{"formula": "potassium metaborate", "sg": "R-3c", "experiment": "refractive index 1.45 (at 589 nm, least principal value)", "xc": "HSE06, on the structure from r2SCAN, of the electrons alone, at long wavelengths", "HSE06-calculated refractive-index anisotropy Δn": 0.102, "index of refraction calculated with HSE06": 1.506}